First-principles data

r2SCAN predicts that tetragonal Ni2CaP2 (I4/mmm, No. 139) has a minimum plasma energy ħω_p over all directions of 4.39 eV, an ωp (maximum over directions) of 5.36 eV, a r.m.s. velocity on the Fermi surface of 5.49 10⁵ m/s, a ρλ figure of merit of 12.2 10⁻¹⁶ Ω m², a best-axis ρλ product of 10.1 10⁻¹⁶ Ω m² and a worst-axis ρλ product of 13.7 10⁻¹⁶ Ω m².